DFT results

formula  space group  case  functional  bulk elastic modulus [GPa]
ordered Cd0.25Hg0.75S  #215  on the lattice of MgHg3S4  HSE  68